Formula; Symmetry; Functional; Result
InPd9V2; P4/mmm, no. 123; DFT-r2SCAN; "electrons per atom (filled shells, V 3d) 3.6; band centre from the Fermi level (filled shells, V 3d) -2.02 eV; electrons per atom (filled shells, Pd 4d) 9.3; band centre from the Fermi level (filled shells, Pd 4d) -2.96 eV; electrons per atom (filled shells, In 5s) 1.2; band centre from the Fermi level (filled shells, In 5s) -5.87 eV"
C13H16O3; P21, no. 4; r2SCAN+rVV10; "electrons per atom (filled shells, C 2p) 2.8; band centre from the valence band top (filled shells, C 2p) -4.32 eV; electrons per atom (filled shells, H 1s) 0.7; band centre from the valence band top (filled shells, H 1s) -4.97 eV; electrons per atom (filled shells, O 2p) 4.6; band centre from the valence band top (filled shells, O 2p) -3.74 eV"